Calculations on Al4 Sc1 Ta1 in No. 216 with PBEsol (remark: without LO-TO splitting) yield a highest Γ-point phonon frequency of 531 cm^-1. With LDA, we obtain for rock salt LaP in No. 225 (remark: without LO-TO splitting) a highest Γ-point phonon frequency of 171 cm^-1. With r²SCAN, we obtain for Cu2 S2 Si1 Te2 Zn1 in No. 5 (remark: without LO-TO splitting) a highest Γ-point phonon frequency of 458 cm^-1. Calculations on B2 Cu1 F8 in No. 12 with r²SCAN+rVV10 (remark: without LO-TO splitting) yield a highest Γ-point phonon frequency of 1257 cm^-1. Calculations on TiNb3O6 in R-3 with r²SCAN+U (remark: without LO-TO splitting) yield a highest Γ-point phonon frequency of 735 cm^-1. With r²SCAN, we obtain for C2 Si1 Ti1 in No. 160 (+1% biaxial strain in the (0001) plane) (remark: without LO-TO splitting) a highest Γ-point phonon frequency of 819 cm^-1. With rVV10, we obtain for Te2 Ti3 in No. 139 (on the lattice of Hf3Te2) (remark: without LO-TO splitting) a highest Γ-point phonon frequency of 280 cm^-1. With r²SCAN, we obtain for Sn3Si4C3 in R3m (+2% biaxial strain in the (0001) plane) (remark: doubtful: the k-mesh, or the interpolation on it, may be too coarse; without LO-TO splitting) a highest Γ-point phonon frequency of 824 cm^-1.